Calculated properties

Ba2LaAlS5 in Cmc21, no. 36
functional: r²SCAN+rVV10
isochoric heat capacity (50 K): 65.7 J/(mol K)
isochoric heat capacity (100 K): 134.1 J/(mol K)
isochoric heat capacity (200 K): 189.9 J/(mol K)
isochoric heat capacity (298 K): 207.0 J/(mol K)
isochoric heat capacity (600 K): 219.6 J/(mol K)
isochoric heat capacity (1000 K): 223.2 J/(mol K)